First-principles data

| Compound | Space group | Method | Remark | Result |
|---|---|---|---|---|
| RbMnF₄ | R3̄ | r2SCAN+U | - | total magnetic moment 4.00 μB/formula unit |
| germanium nitride | P31c | r²SCAN | - | net magnetic moment 0.00 μB per formula unit |
| BaSr₂Ag₃P₃ | P6̄2m | r²SCAN | - | net magnetic moment 0.00 μB/formula unit |
| CoSnBiSb | Pm | r²SCAN | another spin order may be lower | magnetic moment 1.84 μB per formula unit |
| Ir₄Co₅ | I4/mmm | optPBE-vdW | - | net moment per formula unit 6.72 μB |
| La₂Co₂GeSi | P4mm | LDA | other calculations of this phase find no net moment | total spin moment per formula unit 0.80 μB |
| MnS2 | Fd-3m | LDA | - | magnetic moment 2.73 μB per formula unit |
| chromium(II) oxide | P4₂/mmc | SCAN0 | - | total spin moment 0.00 μB/formula unit |
| CaCoHg | Pmc2₁ | GGA-PBE | - | total spin moment per formula unit 0.00 μB |
| TlLa6Hf10Se6S20 | C2/m | r²SCAN | - | total magnetic moment per formula unit 0.00 μB |
| MoRhAs | Pnma | r²SCAN | - | net moment 0.00 μB/formula unit |
| Na₅Au₄O₈F | C2/m | r²SCAN | - | magnetic moment per formula unit 0.00 μB |
| PtZrSe₂S₂ | R3̄m | r2SCAN+D4 | - | magnetic moment 0.00 μB/formula unit |
| Co₄Nb₂O₉ | P3̄c1 | B3LYP | in its own antiferromagnetic order | magnetic moment 0.00 μB/formula unit |
| Ti₂ON | I4₁/amd | GGA-PBE | - | total magnetic moment per formula unit 0.00 μB |
| infinite-layer LaNiO₂ | - | PBEsol+U | other calculations of this phase find no net moment | total magnetic moment per formula unit 0.94 Bohr magnetons |